Simulation summary

| Compound | Symmetry | Theory | Result |
|---|---|---|---|
| LaAuSn | Pnma | r²SCAN | volume of the unit cell (12 atoms) 310.3 Å³; volume per atom 25.86 Å³ |
| YIn3O6 | Pc | r²SCAN | volume of the unit cell (Z = 2) 254.8 Å³ |
| CeCu4Al2 | I4/mmm | r²SCAN | volume of the unit cell (Z = 2) 212.8 Å³ |
| Li2Ga2S3Te | C2 | vdW-DF3-opt2 | volume of the unit cell 352.6 Å³; number of formula units Z 2 |
| Sn2CGe | Cm | PBE | volume of the unit cell 539.4 Å³; number of formula units Z 6 |
| NaVF4 | P21/c | PBEsol | volume of the unit cell 314.4 Å³; number of formula units Z 4 |
| CaCu5-type LaNi5 | P6/mmm | r²SCAN | volume of the unit cell (Z = 1) 83.94 Å³ |
| Ir2GaB | Amm2 | r²SCAN | volume of the unit cell (Z = 2) 99.28 Å³ |
| LaHfSbO6 | P312 | r²SCAN+D3(BJ)-ATM | volume of the unit cell 129.0 Å³; number of atoms in the cell 9; volume per atom 14.33 Å³ |
| NaIn | Pmmn | PW91 | volume of the unit cell 112.2 Å³; number of atoms in the cell 4 |
| NbMo2Ni | R-3m | r²SCAN+rVV10 | volume of the unit cell (hexagonal axes) 180.9 Å³; number of formula units Z 3 |
| ScGeTe | P4/nmm | LDA | volume of the unit cell 124.7 Å³; number of formula units Z 2 |
| LiN3 | P6/mmm | r²SCAN | volume of the unit cell (8 atoms) 115.0 Å³ |
| Ni2PdCu | P4/mmm | r²SCAN | volume of the unit cell 47.76 Å³; number of formula units Z 1 |
| magnesium hafnate | R3c | r²SCAN | volume of the unit cell (hexagonal axes, 30 atoms) 340.8 Å³ |
| Ti2VBi | P4/mmm | r²SCAN | volume of the unit cell (Z = 1) 70.95 Å³ |
| K2Mg2AsSb | P4mm | PBEsol | volume of the unit cell 171.6 Å³; number of atoms in the cell 6 |
| HfWSi | Pnma | r²SCAN | volume of the unit cell 197.3 Å³; number of formula units Z 4 |
| Ag2HfSSe2 | C2/m | r²SCAN | volume of the unit cell 558.9 Å³; number of atoms in the cell 24 |
| Zn5InTe | P4/mmm | r²SCAN+rVV10 | volume of the unit cell 133.8 Å³; number of atoms in the cell 7 |
| zinc blende indium(III) antimonide | - | LDA | volume of the unit cell 270.0 Å³; number of atoms in the cell 8 |
| ZrSc5Ru8In2 | P2/m | r²SCAN | volume of the unit cell 262.7 Å³; number of formula units Z 1; volume per atom 16.42 Å³ |
| SrCd2O3 | Immm | r²SCAN | volume of the unit cell (Z = 2) 171.4 Å³ |
| silver aluminum disulfide | Pna2_1 | HSE06 | volume of the unit cell (Z = 4) 343.8 Å³ |